{"formula": "cotunnite-type calcium fluoride", "xc": "r²SCAN", "conventional cell volume [Å³]": 147.2, "number of formula units Z": 4}
{"formula": "Al₄CuPdCa₂", "sg": "Amm2, orthorhombic", "xc": "HSE06", "volume of the conventional unit cell [Å³]": 314.1, "number of atoms in the cell": 16}
{"formula": "Ga₂Au₂ZrCa", "sg": "P6̄m2, hexagonal", "xc": "r²SCAN", "cell volume (Z = 1) [Å³]": 121.4}
{"formula": "Al₂Pd", "sg": "Fm3̄m, cubic", "xc": "PET-MAD-S 1.6 (machine-learned potential)", "conventional cell volume [Å³]": 207.1, "number of atoms in the cell": 12}
{"formula": "NbRhAl2", "sg": "P4/mmm", "xc": "HSE06", "volume of the conventional unit cell (Z = 1) [Å³]": 59.09, "volume per atom [Å³]": 14.77}
{"formula": "Pd₂ZnSiO₅", "sg": "P2/c, monoclinic", "xc": "r²SCAN", "cell volume (Z = 8) [Å³]": 919.4}
{"formula": "Sn₂SeTe", "sg": "R3̄m, rhombohedral", "xc": "optB88-vdW", "volume of the unit cell (hexagonal axes, 24 atoms) [Å³]": 754.9}
{"formula": "Al₃Mn₄Ti₂", "sg": "I4/mmm, tetragonal", "xc": "r²SCAN", "volume of the unit cell (18 atoms) [Å³]": 264.8, "volume per atom [Å³]": 14.71}
{"formula": "stannite Cu2ZnGeSe4", "sg": "I-42m", "xc": "PET-OMat-S (machine-learned potential)", "unit cell volume (Z = 2) [Å³]": 360.7, "volume per atom [Å³]": 22.54}
{"formula": "Ti2GeN", "sg": "P63/mmc", "xc": "MACE-MPA-0 (machine-learned potential)", "unit cell volume [Å³]": 102.7, "number of formula units Z": 2}
{"formula": "Rh₃Ir₂", "sg": "P2₁/m, monoclinic", "xc": "PET-OMAD-S (machine-learned potential)", "unit cell volume [Å³]": 137.1, "number of atoms in the cell": 10}
{"formula": "LaC", "sg": "I4/mmm", "xc": "r2SCAN+rVV10", "unit cell volume (Z = 2) [Å³]": 80.84, "volume per atom [Å³]": 20.21}